ZrSn (F-43m) by r²SCAN+rVV10 => calculated density 4.95 g/cm³, formation energy with respect to competing phases 1198 meV per atom, cohesive energy of the solid 4.17 eV atom⁻¹
CaZn (Pm-3m) by r2SCAN meta-GGA => calculated density 3.59 g/cm³, cohesive energy of the solid 2.01 eV atom⁻¹, total density of states (TDOS) at E_F 0.60 per eV per atom [measured: CaZn (CrB type, Cmcm): density = 3.23 g/cm³ (X-ray density, X-ray diffraction)]
potassium lithium tungstate (KLiWO4) (P63) by r2SCAN meta-GGA => calculated density 3.99 g/cm³, formation energy with respect to competing phases 15 meV per atom, cohesive energy of the solid 5.48 eV atom⁻¹
BiLiS2 (C2/m) by r²SCAN+rVV10 => calculated density 5.45 g/cm³, formation energy with respect to competing phases 8 meV per atom, cohesive energy of the solid 3.44 eV atom⁻¹
Bi2La3Sb3Ta (P63/mcm) by r²SCAN+rVV10 => calculated density 8.96 g/cm³, formation energy with respect to competing phases 57 meV per atom, cohesive energy of the solid 4.80 eV atom⁻¹, total density of states (TDOS) at E_F 0.32 per eV per atom
Cs2F6HgZn (R-3m) by r²SCAN+rVV10 => calculated density 6.08 g/cm³, formation energy with respect to competing phases 20 meV per atom, cohesive energy of the solid 3.47 eV atom⁻¹
BBa2NbO6 (R3m) by r2SCAN meta-GGA => calculated density 5.47 g/cm³, formation energy with respect to competing phases 112 meV per atom, cohesive energy of the solid 6.36 eV atom⁻¹
LiN2Nb (Cm) by r²SCAN+rVV10 => calculated density 5.13 g/cm³, cohesive energy of the solid 5.64 eV atom⁻¹
Cd2CsP2Tl (P4/nmm) by r²SCAN+rVV10 => calculated density 6.45 g/cm³, cohesive energy of the solid 2.40 eV atom⁻¹
BeMg2S4Zn (I-4) by r2SCAN meta-GGA => calculated density 2.66 g/cm³, formation energy with respect to competing phases 48 meV per atom, cohesive energy of the solid 3.91 eV atom⁻¹
Al2La3Sm (Fmm2) by r2SCAN meta-GGA => calculated density 5.85 g/cm³, formation energy with respect to competing phases 84 meV per atom, total density of states (TDOS) at E_F 0.98 per eV per atom
Li3P (P63/mmc) by DFT-LDA => calculated density 1.57 g/cm³ [measured: density = 1.43 g/cm³ (hexagonal)]
F9Np2 (P422) by r2SCAN meta-GGA => calculated density 8.14 g/cm³, cohesive energy of the solid 5.18 eV atom⁻¹
BaFO3V (Pnma) by r2SCAN meta-GGA => calculated density 4.19 g/cm³, formation energy with respect to competing phases 50 meV per atom, cohesive energy of the solid 5.81 eV atom⁻¹
Ac2MgO6Ti (R-3) by r2SCAN meta-GGA => calculated density 8.14 g/cm³, formation energy with respect to competing phases -58 meV per atom, cohesive energy of the solid 6.61 eV atom⁻¹
Hf2Zr3Pt3B (P63/mcm) by r²SCAN+rVV10 => calculated density 12.76 g/cm³, formation energy with respect to competing phases 59 meV per atom, cohesive energy of the solid 7.16 eV atom⁻¹, total density of states (TDOS) at E_F 0.77 per eV per atom
Cd2MnUO6 (C2/c) by PBE+U => calculated density 6.90 g/cm³
CaB2O4 (C2) by r2SCAN meta-GGA => calculated density 2.73 g/cm³, formation energy with respect to competing phases 31 meV per atom, cohesive energy of the solid 6.59 eV atom⁻¹ [measured: CaB2O4 (II, Pccn): density = 2.885 g/cm³ (high-pressure form)]
Co2SnU (Fm-3m) by r2SCAN meta-GGA => calculated density 11.56 g/cm³, cohesive energy of the solid 4.67 eV atom⁻¹, total density of states (TDOS) at E_F 1.196 per eV per atom
pyrite-type N2Si by r2SCAN meta-GGA => calculated density 4.26 g/cm³, formation energy with respect to competing phases 375 meV per atom, cohesive energy of the solid 5.37 eV atom⁻¹
AlN2Sc (R-3m) by r²SCAN+rVV10 => calculated density 4.25 g/cm³, formation energy with respect to competing phases 170 meV per atom, cohesive energy of the solid 6.18 eV atom⁻¹
Fe3Pt (P63/mmc) by r2SCAN meta-GGA => calculated density 11.38 g/cm³, cohesive energy of the solid 5.03 eV atom⁻¹, total density of states (TDOS) at E_F 0.722 per eV per atom
Cm3NCl6 (P-1) by r²SCAN+rVV10 => calculated density 6.37 g/cm³, formation energy with respect to competing phases 41 meV per atom, cohesive energy of the solid 4.95 eV atom⁻¹
CoF6LiNa2 (I4/m) by r²SCAN+U => calculated density 3.57 g/cm³, formation energy with respect to competing phases 13 meV per atom
Cs2CrCl4 (Cmce) by r2SCAN meta-GGA => calculated density 3.39 g/cm³, formation energy with respect to competing phases -26 meV per atom, cohesive energy of the solid 3.40 eV atom⁻¹
F5S3Sb (C2) by r2SCAN meta-GGA => calculated density 2.79 g/cm³, formation energy with respect to competing phases 66 meV per atom, cohesive energy of the solid 3.31 eV atom⁻¹
Mn2As2O5 (C2) by r²SCAN+U => calculated density 3.67 g/cm³, formation energy with respect to competing phases 50 meV per atom
lithium hexafluoroniobate (LiNbF6) (R-3) by r2SCAN meta-GGA => calculated density 3.34 g/cm³, formation energy with respect to competing phases -84 meV per atom, cohesive energy of the solid 5.04 eV atom⁻¹
Ti2VSi6 (Cmcm) by r2SCAN meta-GGA => calculated density 4.24 g/cm³, formation energy with respect to competing phases 66 meV per atom, cohesive energy of the solid 5.13 eV atom⁻¹, total density of states (TDOS) at E_F 0.34 per eV per atom
C2HfTa (R-3m) by DFT (PBEsol) => calculated density 13.82 g/cm³, total density of states (TDOS) at E_F 0.28 per eV per atom [measured: Ta0.5Hf0.5C (alloy, rock salt, Fm-3m): density = 13.6 g/cm³ (X-ray diffraction)]
LiNCO (R3m) by r2SCAN meta-GGA => calculated density 1.918 g/cm³, average nearest-neighbor distance 1.435 Å, length of lattice vector a 3.212 Å, cell length c 14.23 Å, ⟨d_NN⟩ (Li site, 6-fold coordination) 2.193 Å
Hf2BrCl (R3m) by DFT (PBE) => calculated density 7.46 g/cm³, formation energy with respect to competing phases 4 meV per atom, cohesive energy of the solid 5.02 eV atom⁻¹, total density of states (TDOS) at E_F 0.16 per eV per atom